{"compound": "ZnAg2SnS4", "space_group": "I222", "method": "AM05", "unit cell volume [Å³]": 349.3, "number of formula units Z": 2}
{"compound": "tetragonal GaCo₄", "space_group": "I4/m", "method": "MACE-MPA-0 (machine-learned potential)", "unit cell volume [Å³]": 114.6, "number of atoms in the cell": 10}
{"compound": "monoclinic Pu₄Al₄O₁₁", "space_group": "Pm", "method": "r²SCAN+U", "unit cell volume [Å³]": 210.7, "number of formula units Z": 1}
{"compound": "orthorhombic In₄P₃Sb", "space_group": "Amm2", "method": "LDA", "unit cell volume [Å³]": 431.9, "number of formula units Z": 2}
{"compound": "TaSbS5", "space_group": "I4mm", "method": "WC", "unit cell volume (Z = 2) [Å³]": 452.9, "volume per atom [Å³]": 32.35}
{"compound": "orthorhombic Ba₄SeSH₄", "space_group": "Cmmm", "method": "B1WC", "unit cell volume (Z = 2) [Å³]": 450.0, "volume per atom [Å³]": 22.50}
{"compound": "stannite SnZnAg₂Te₄", "method": "PBE", "unit cell volume (Z = 2) [Å³]": 537.9}
{"compound": "rhombohedral Cu₄MgLi₇Ge₃Si", "space_group": "R3m", "method": "r²SCAN+rVV10", "unit cell volume (hexagonal axes, Z = 3) [Å³]": 625.9}
{"compound": "hexagonal Zn₃Ir₂Ba", "space_group": "P6/mmm", "method": "r²SCAN", "unit cell volume (6 atoms) [Å³]": 114.1}
{"compound": "rhombohedral Zn₂Mg₂SSe₃", "space_group": "R3m", "method": "HISS+SOC", "unit cell volume (hexagonal axes, 24 atoms) [Å³]": 563.8}
{"compound": "monoclinic HfLi₂CaSrSe₅", "space_group": "Cm", "method": "HSE06", "unit cell volume (20 atoms) [Å³]": 471.1}
{"compound": "cubic Ga₄LaCa", "space_group": "F4̄3m", "method": "MACE-MPA-0 (machine-learned potential)", "unit cell volume [Å³]": 510.7, "number of atoms in the cell": 24}
{"compound": "orthorhombic Ta₂AcO₆", "space_group": "Cmmm", "method": "r²SCAN+rVV10", "unit cell volume (36 atoms) [Å³]": 509.0, "volume per atom [Å³]": 14.14}
{"compound": "tetragonal AlIn₄PAs₄", "space_group": "I4̄m2", "method": "HSE06", "unit cell volume (20 atoms) [Å³]": 534.1}
{"compound": "Co7RuNi2", "space_group": "P3m1", "method": "r²SCAN", "unit cell volume (10 atoms) [Å³]": 110.6}
{"compound": "dhcp La", "space_group": "P63/mmc", "method": "revPBE+D3", "unit cell volume [Å³]": 134.4, "number of atoms in the cell": 4}
{"compound": "monoclinic Pb₂Mg₃Ra", "space_group": "C2/m", "method": "r²SCAN", "unit cell volume [Å³]": 746.9, "number of atoms in the cell": 24}
{"compound": "tetragonal InTlCuAgSe₄", "space_group": "I4̄", "method": "LDA", "unit cell volume [Å³]": 410.1, "number of atoms in the cell": 16}
{"compound": "hexagonal FeZr₆Se₂", "space_group": "P6̄2m", "method": "PBEsol", "unit cell volume [Å³]": 168.6, "number of atoms in the cell": 9}
{"compound": "orthorhombic SnNa₂Br₄", "space_group": "Cmmm", "method": "r²SCAN", "unit cell volume [Å³]": 431.3, "number of atoms in the cell": 14}
{"compound": "trigonal TaBO₆Te", "space_group": "P3", "method": "PBE", "unit cell volume [Å³]": 123.1, "number of formula units Z": 1}
{"compound": "Sr3Zn2In4P6", "space_group": "R-3m", "method": "r²SCAN", "unit cell volume (hexagonal axes) [Å³]": 1099, "number of formula units Z": 3}
{"compound": "rhombohedral TiF₃", "space_group": "R3̄c", "method": "rVV10", "unit cell volume (hexagonal axes, 24 atoms) [Å³]": 364.8, "volume per atom [Å³]": 15.20}
{"compound": "monoclinic TiCl₄", "space_group": "P2₁/c", "method": "HSEsol", "unit cell volume [Å³]": 689.6, "number of atoms in the cell": 20}